{"compound": "Hg₃BeSe₂Te₂", "space_group": "Pmm2", "method": "r2SCAN meta-GGA", "cell volume V [Å³]": 230.4, "number of formula units Z": 1}
{"compound": "LaThPb₆", "space_group": "P4/mmm", "method": "r2SCAN meta-GGA", "cell volume V (Z = 1) [Å³]": 238.7, "volume per atom [Å³]": 29.84}
{"compound": "TiPdAu", "space_group": "I4mm", "method": "SevenNet-l3i5 (machine-learned potential)", "cell volume V (Z = 2) [Å³]": 98.65}
{"compound": "MgPoO₃", "space_group": "R-3", "method": "r2SCAN meta-GGA", "cell volume V (hexagonal axes) [Å³]": 386.1, "number of formula units Z": 6, "volume per atom [Å³]": 12.87}
{"compound": "VNbO₂F₃", "space_group": "P-1", "method": "PBE+U", "cell volume V [Å³]": 177.4, "number of atoms in the cell": 14}
{"compound": "Au₅Ag₂In₃", "space_group": "C2/c", "method": "DFT (PBEsol)", "cell volume V (40 atoms) [Å³]": 754.9, "volume per atom [Å³]": 18.87}
{"compound": "Mg₄RhAu", "space_group": "P4/mmm", "method": "r2SCAN+SOC", "cell volume V (Z = 1) [Å³]": 105.9}
{"compound": "NbPb₂S₅Se", "space_group": "P3m1", "method": "r2SCAN+rVV10", "cell volume V [Å³]": 208.8, "number of formula units Z": 1}
{"compound": "Sr₃CaPtO₆", "space_group": "R-3c", "method": "MACE-MPA-0 (machine-learned potential)", "cell volume V (hexagonal axes) [Å³]": 972.5, "number of formula units Z": 6, "volume per atom [Å³]": 14.74}
{"compound": "RhCo₂Fe₉", "space_group": "P4/mmm", "method": "r2SCAN meta-GGA", "cell volume V (Z = 1) [Å³]": 123.3, "volume per atom [Å³]": 10.28}
{"compound": "Hg₅S₄Se", "space_group": "Cm", "method": "HSE06 hybrid DFT", "cell volume V [Å³]": 532.7, "number of formula units Z": 2}
{"compound": "barium orthosilicate (Ba₂SiO₄)", "space_group": "I4/mmm", "method": "PET-OMat-S (machine-learned potential)", "cell volume V (14 atoms) [Å³]": 203.8, "volume per atom [Å³]": 14.56}
{"compound": "Ti₃Mo₃Co₇", "space_group": "R3m", "method": "r2SCAN meta-GGA", "cell volume V (hexagonal axes, Z = 3) [Å³]": 487.5}
{"compound": "B2 potassium fluoride", "method": "r2SCAN+rVV10", "cell volume V [Å³]": 31.36, "number of formula units Z": 1, "volume per atom [Å³]": 15.68}
{"compound": "SnNi3S4", "space_group": "P-43m", "method": "DFT-LDA", "cell volume V (Z = 1) [Å³]": 125.7, "volume per atom [Å³]": 15.71}
{"compound": "Cd₂Zn₃SeTe₄", "space_group": "R3m", "method": "DFT (PBEsol)", "cell volume V (hexagonal axes) [Å³]": 874.6, "number of formula units Z": 3}
{"compound": "KSnAsTe", "space_group": "P4/mbm", "method": "r2SCAN+rVV10", "cell volume V [Å³]": 500.3, "number of formula units Z": 4}
{"compound": "Mo₃Ge₂Si₄", "space_group": "I4/mmm", "method": "r2SCAN meta-GGA", "cell volume V [Å³]": 250.4, "number of atoms in the cell": 18, "volume per atom [Å³]": 13.91}
{"compound": "Gd₃YSbAs₃", "space_group": "Pm-3m", "method": "r2SCAN meta-GGA", "cell volume V (Z = 1) [Å³]": 213.4}
{"compound": "CaAl2Si2-type BaCd₂As₂", "method": "r2SCAN meta-GGA", "cell volume V [Å³]": 138.3, "number of formula units Z": 1}
{"compound": "bismuth nickelate (BiNiO₃)", "space_group": "R3", "method": "r2SCAN meta-GGA", "cell volume V (hexagonal axes) [Å³]": 342.0, "number of formula units Z": 6}
{"compound": "LaNi₂Al₅", "space_group": "Immm", "method": "r2SCAN meta-GGA", "cell volume V [Å³]": 271.8, "number of atoms in the cell": 16}
{"compound": "YCu₄Al₈", "space_group": "I4/mmm", "method": "PET-OMAD-S (machine-learned potential)", "cell volume V (Z = 2) [Å³]": 387.2}
{"compound": "PtAg₃CuAl₃", "space_group": "P4mm", "method": "PET-OMat-S (machine-learned potential)", "cell volume V [Å³]": 126.4, "number of atoms in the cell": 8}